Computed values

Task: estimate the r2SCAN+U+rVV10 result for Ag3WCl8 (C222).
Answer: electron DOS effective mass 1.8 m_0, conduction band effective density of states N_c at 300 K 6e+19 cm⁻³, E(next same-spin CB) − E(lowest CB) 0.20 eV, energy offset to the CBM of the other spin channel 0.66 eV, effective mass (holes) 2.2 m_0 and m_dh* 3.6 m_0

Task: estimate the HSE06 result for CsOsH2Br8 (P-1, no. 2).
Answer: calculated E_gap 1.62 eV

Task: estimate the r2SCAN result for CsGeTaS5 (P-1, no. 2).
Answer: cell volume per atom 27.6 A^3/atom

Q: What does r2SCAN give for Cu2SiSTeSe (P2_1, no. 4)?
A: The mean Si-site bond distance (CN = 4) is 2.318 Å.

Q: What does r2SCAN+SOC give for negative charge carriers (e⁻) in HgZnSe2 (Pmn2_1, no. 31) (remark: The undoped crystal's own electrons and holes change the coefficient by 10 μV/K or more up to 10¹⁸ per cm³ at 600 K and up to 10¹⁸ at 900 K, and the second set's often at heavier doping and lower temperature too. Those values hang on the gap, and on giving electrons and holes the same relaxation time. r2SCAN usually makes a gap too narrow. HSE06 gives these bands a gap of 0.81 eV)?
A: The peak τ-scaled power factor σS²/τ at 300 K is 0.87 ×10¹⁰ W/(m K² s), the peak τ-scaled power factor σS²/τ at 600 K is 2.5 ×10¹⁰ W/(m K² s) and the peak τ-scaled power factor σS²/τ at 900 K is 4.6 ×10¹⁰ W/(m K² s).

Task: estimate the r2SCAN result for the (010) surface of Nb2IrPdSi2 (Pmc21) (22.0 Å film).
Answer: vacuum work function 4.47 eV

Task: estimate the r2SCAN+rVV10 with HSE06 band edges result for an O-on-Te substitution (O_Te) in pyrite-type MgTe2 (under the most favorable growth conditions for the defect).
Answer: ΔE_f(q = 0) with the Fermi energy at the VBM 3.21 eV, ΔE_f(q = -1) with the Fermi energy at the VBM 3.59 eV and ΔE_f(q = -2) with the Fermi energy at the VBM 4.47 eV

Q: What does r2SCAN+rVV10 give for Y8Ge3Te5 (R-3m, no. 166)?
A: The Re(ε) at 633 nm is 6.5 and the ε″(633 nm) is 11.

Task: estimate the r2SCAN+rVV10 result for W2MoSe4S2 (P3m1, no. 156) (remark: has imaginary modes).
Answer: frequency of the most unstable phonon mode -9 1/cm, maximum phonon frequency 426 1/cm and maximum ω_LO(Γ) 426 1/cm

Task: estimate the r2SCAN result for VRh2Zn (Pmmm).
Answer: elastic tensor component C44 112 GPa, elastic tensor component C55 123 GPa and elastic tensor component C66 116 GPa

Q: What does r2SCAN give for K2AcPu3O12 (R-3m)?
A: The energy above the convex hull is 53 meV atom⁻¹, the atomisation energy per atom is 5.43 eV atom⁻¹ and the density is 6.64 g/cm3.

Task: estimate the r2SCAN result for LaPdP (P-6m2, no. 187).
Answer: CIELAB lightness L* 74, CIELAB a* 7, CIE b* 5 and CIE 1976 a,b chroma 8

Task: estimate the r2SCAN+SOC result for Ta2PdS6 (C2/m, no. 12) (remark: The undoped crystal's own electrons and holes change the coefficient by 10 μV/K or more up to 10²⁰ per cm³ at 300 K, up to 10²⁰ at 600 K and up to 10²⁰ at 900 K, and the second set's often at heavier doping and lower temperature too. Those values, of which some even have their sign reversed, hang on the overlap, and on giving electrons and holes the same relaxation time. r2SCAN can close a real gap. HSE06 gives these bands a gap of 0.32 eV).
Answer: intrinsic thermopower along the third most conductive direction at 300 K -69 μV K⁻¹, intrinsic thermopower along the third most conductive direction at 600 K -126 μV K⁻¹ and intrinsic thermopower along the third most conductive direction at 900 K -136 μV K⁻¹

Q: What does r2SCAN+rVV10 give for C11H9ClN4O4 (P-1, no. 2)?
A: The hole mass m_h at 6° off the b-axis is 6.0 m_0 and the valence-band hole effective mass at an angle of 17° to a is 21 m_0.

Task: estimate the r2SCAN result for a Ca-on-Yb substitution (Ca_Yb) in YbRhIn5 (P4/mmm, no. 123) (substitution level 1/4) (remark: doubtful).
Answer: density of states within about 0.4 eV of the Fermi energy 1.071 states/eV per atom

Task: estimate the r2SCAN+U result for Cs5NiO4 (Pbca, no. 61).
Answer: bulk elastic modulus 14 GPa

Task: estimate the r2SCANh result for Ag4CdGe2S7 (Cc).
Answer: magnetization M 0.00 μB per atom

Task: estimate the r2SCAN result for MgZn2-type CaCd2.
Answer: cell volume per atom 24.9 A^3/atom

Q: What does r2SCAN give for HfZrC (P3m1, no. 156)?
A: The interband ε_2 at 3 eV is 14 and the interband ε_2 at 5 eV is 10.

Task: estimate the r2SCAN+SOC result for BaNbO3 (P6_3/mmc, no. 194) (remark: The undoped crystal's own electrons and holes change the coefficient by 10 μV/K or more up to 10¹⁹ per cm³ at 300 K, up to 10²⁰ at 600 K and up to 10²⁰ at 900 K, and the second set's often at heavier doping and lower temperature too. Those values hang on the gap, and on giving electrons and holes the same relaxation time. r2SCAN usually makes a gap too narrow. HSE06 gives these bands a gap of 0.84 eV).
Answer: a-axis electrical conductivity per relaxation time σ/τ of the undoped material at 300 K 0.32 ×10¹⁸ per Ω m s, a-axis electrical conductivity per relaxation time σ/τ of the undoped material at 600 K 1.9 ×10¹⁸ per Ω m s, a-axis electrical conductivity per relaxation time σ/τ of the undoped material at 900 K 4.6 ×10¹⁸ per Ω m s, relaxation-time-normalized electrical conductivity of the undoped crystal parallel to the c axis at 300 K 0.92 ×10¹⁸ per Ω m s, relaxation-time-normalized electrical conductivity of the undoped crystal parallel to the c axis at 600 K 5.4 ×10¹⁸ per Ω m s and relaxation-time-normalized electrical conductivity of the undoped crystal parallel to the c axis at 900 K 12 ×10¹⁸ per Ω m s

Q: What does r2SCAN give for YPtSn3 (I4mm, no. 107)?
A: The mean imaginary part of the interband dielectric function from 800 to 2500 nm is 38.

Task: estimate the r2SCAN result for chi-WCo3 (temperature: 600 K).
Answer: median mean free path of heat carriers 12 nm, κ-weighted median phonon speed 2.2 km s⁻¹ and κ-weighted median phonon relaxation time 5.8 ps

Task: estimate the r2SCAN result for Rb3PuO4(OH)2·H2O (P2_1/c, no. 14).
Answer: magnetization M 0.07 μB per atom

Q: What does HSE06 give for Rb3IrO2 (Pnnm)?
A: The calculated lowest direct bandgap is 2.69 eV.

Task: estimate the r2SCAN result for Zn impurity on the Ga site at the interface between TiN(111) and GaN(10-10) (3.03×10¹⁴ cm⁻²) (remark: a lone dopant may differ; an idealized interface; this method failed its lab check on Si and Ge).
Answer: Schottky barrier height for electrons, φ_Bn 1.31 eV and p-type Schottky barrier height 1.04 eV

Q: What does r2SCAN give for Ca3Sn2O7 (Cmc2_1, no. 36)?
A: The elastic tensor component C11 is 241 GPa, the elastic tensor component C12 is 103 GPa, the elastic tensor component C13 is 106 GPa, the elastic tensor component C22 is 218 GPa, the elastic tensor component C23 is 105 GPa and the elastic tensor component C33 is 242 GPa.

Task: estimate the r2SCAN with HSE06 band edges result for F on Se's site in Cu2GaAlSe2S2 (C2) (in the growth that favours it most) (remark: further charges may be stable).
Answer: defect formation energy at mid-gap 2.13 eV

Q: What does MACE-MPA-0 (machine-learned potential) give for BaCu2Si2N (I4/mmm, no. 139) (remark: without LO-TO splitting)?
A: The top zone-centre optical mode is 709 1/cm.

Task: estimate the HSE06 result for BaAg2RuCl8 (P-1).
Answer: calculated E_gap 0.89 eV

Task: estimate the r2SCAN+rVV10 shifted to the HSE06 gap result for C12H16AgClN4O6 (P-421c).
Answer: long-wavelength limit of the optical refractive index n_∞ 1.59, electronic part of the relative permittivity (ε_el) 2.53, index of refraction at 589 nm 1.61, static electronic birefringence 0.060, refractive-index anisotropy at 589 nm 0.064 and Abbe coefficient 55

Q: What does r2SCAN with HSE06 band edges give for B on As's site in cristobalite-type BAsO4 (I-4) (in the growth that favours it most) (remark: further charges may be stable)?
A: The ΔE_f(q = 0) with the Fermi energy at the VBM is 3.73 eV, the ΔE_f(q = -1) with the Fermi energy at the VBM is 6.37 eV and the ΔE_f(q = -2) with the Fermi energy at the VBM is 10.11 eV.

Task: estimate the r2SCAN result for LuTiSn (P4/nmm, no. 129).
Answer: ρ(300 K) 45.9 μΩ·cm